Al₂O₃(0001) [R-3c]/V₂MoO₈(010) [Cmm2] | r²SCAN+rVV10 | work of separation: 1.04 J/m² | shortest distance across: 1.82 Å | interface dipole: -0.623 eV
MnNi₁₂Cu₃ (space group P4/mmm) | r²SCAN with spin–orbit coupling | spin magnetisation: 0.73 T